DFT results

* zinc-blende ClCu: DFT-r2SCAN volume of the unit cell (Z = 4) 153.7 Å³
* β-quartz O2Si: PBE+D3(BJ) volume of the unit cell 124.6 Å³, number of atoms in the cell 9, volume per atom 13.84 Å³
* monoclinic GaLaO2 (P21, No. 4): DFT-r2SCAN volume of the unit cell (72 atoms) 1218 Å³
* Na5Cu3(PO4)4 (P-1): DFT-r2SCAN volume of the unit cell (Z = 1) 329.6 Å³
* Zr2Nb2WRe (C2/m): DFT-PBEsol volume of the unit cell (12 atoms) 222.8 Å³
* cubic N4Sn3 (I-43d, No. 220): PET-OMat-S+D3(BJ) (machine-learned potential) volume of the unit cell 413.8 Å³, number of atoms in the cell 28
* tetragonal GeIn4Sb2Se (I-42m, No. 121): DFT-HSE06 volume of the unit cell (Z = 2) 517.4 Å³, volume per atom 32.34 Å³
* monoclinic B9CaLi (C2/m, No. 12): DFT-r2SCAN volume of the unit cell 430.8 Å³, number of formula units Z 4
* triclinic Ga2O11Si4 (P-1, No. 2): HSE06+D3(BJ) volume of the unit cell 227.2 Å³, number of atoms in the cell 17
* RuCoPtSi6 (I4mm): PET-OMat-S (machine-learned potential) volume of the unit cell 265.6 Å³, number of atoms in the cell 18
* rhombohedral CsGd4Rb3Te8 (R-3m, No. 166): DFT-r2SCAN volume of the unit cell (hexagonal axes, 48 atoms) 1869 Å³, volume per atom 38.93 Å³
* C32H30O8S2 (P-1): r²SCAN+rVV10 volume of the unit cell 673.2 Å³, number of atoms in the cell 72, volume per atom 9.350 Å³
* trigonal AlGa3In2Sb6 (P3m1, No. 156): DFT-r2SCAN volume of the unit cell 373.0 Å³, number of atoms in the cell 12
* Ga2AlNAs2 (P-3m1): OFR2 volume of the unit cell 91.88 Å³, number of atoms in the cell 6, volume per atom 15.31 Å³
* CuBe7Zn4 (R3m): DFT-r2SCAN volume of the unit cell (hexagonal axes, Z = 3) 364.3 Å³
* monoclinic Ba3CuNb2O9 (C2/m, No. 12): r²SCAN+U volume of the unit cell 412.8 Å³, number of atoms in the cell 30
* trigonal AsBGaSb (P3m1, No. 156): DFT (LDA) volume of the unit cell 76.32 Å³, number of atoms in the cell 4, volume per atom 19.08 Å³
* tetragonal DyScTe (P4/nmm, No. 129): DFT-r2SCAN volume of the unit cell 150.2 Å³, number of formula units Z 2
* pyrite-type O2Pb: DFT-r2SCAN volume of the unit cell (Z = 4) 154.6 Å³
* rhombohedral CCaN2 (R-3m, No. 166): r²SCANh volume of the unit cell (hexagonal axes) 173.5 Å³, number of atoms in the cell 12
* Mo3PtNi2 (Cmmm): DFT-PBEsol volume of the unit cell (12 atoms) 162.3 Å³
* Mo: rev-vdW-DF2 volume of the unit cell 31.53 Å³, number of atoms in the cell 2, volume per atom 15.77 Å³
* tetragonal MnSn2 (I4/mcm, No. 140): DFT-r2SCAN volume of the unit cell (Z = 4) 253.9 Å³
* orthorhombic Cs17CuPr18S36 (Amm2, No. 38): HSEsol volume of the unit cell (Z = 2) 4421 Å³
* cubic PbPd2Sc (Fm-3m, No. 225): DFT-r2SCAN volume of the unit cell 293.7 Å³, number of atoms in the cell 16
* orthorhombic LaNiSiSn (Cmcm, No. 63): PET-OMat-S (machine-learned potential) volume of the unit cell (Z = 4) 334.8 Å³
* orthorhombic Hf2PPd (Cmcm, No. 63): BEEF-vdW volume of the unit cell (16 atoms) 300.2 Å³
* PtNiSi2 (Pmn21): CHGNet 0.3.0 (machine-learned potential) volume of the unit cell 110.9 Å³, number of formula units Z 2, volume per atom 13.86 Å³
* tetragonal K2O6SbTa (P4/mmm, No. 123): DFT-r2SCAN volume of the unit cell (Z = 1) 125.7 Å³, volume per atom 12.57 Å³
* rock-salt MnO (Fm-3m): r²SCAN+U+rVV10 volume of the unit cell 86.80 Å³, number of formula units Z 4, volume per atom 10.85 Å³
* ZrNbSb (Pnma): DFT-r2SCAN volume of the unit cell (Z = 4) 251.6 Å³, volume per atom 20.97 Å³
* hexagonal C2GeMo4Zn (P-6m2, No. 187): DFT (LDA) volume of the unit cell (8 atoms) 101.3 Å³